We ran r2SCAN on Mg3RuPd2Sn3(11-21) surface (P-62m) (top layer 2 Pd, then 2 Mg) and found that its vacuum work function is 4.03 eV.

When Hf2MnFe3(0001) surface (R-3m) (top layer half a plane of Hf, then Mn) is calculated with r2SCAN, the vacuum work function is 4.04 eV.

We ran r2SCAN on Fe4Co5(310) surface (I4/mmm) and found that its vacuum work function is 4.07 eV.

When La2MgAl3(01-15) surface (R-3m) is calculated with r²SCAN+rVV10, the vacuum work function is 3.44 eV.

We ran r2SCAN on LaB2C(11-23) surface (R-3m) and found that its vacuum work function is 2.66 eV.

We ran r²SCAN+rVV10 on the (010) surface of ScTeSe (Cmcm) (7.2 Å film) and found that its vacuum work function is 6.19 eV.

When AuCu2Zn(100) surface (I-4m2) (film 5.6 angstroms in thickness) is calculated with PBEsol, the vacuum work function is 4.64 eV.

We ran r2SCAN on B19 WIr(100) surface (Pmma) and found that its vacuum work function is 4.99 eV.

We ran HSEsol on Hf4InC2Sb(11-20) surface (P-6m2) (film 8.3 angstroms in thickness) and found that its vacuum work function is 3.73 eV.

When the (110) surface of TiPtAu (I4mm) (4.7 Å film) is calculated with LDA, the vacuum work function is 4.74 eV.

When the (110) surface of RuB2 (Pmmn) is calculated with r2SCAN, the vacuum work function is 5.31 eV.

We ran r2SCAN on Mn3FeSi4(10-11) surface (R3) (top layer Fe, then Si) and found that its vacuum work function is 4.49 eV.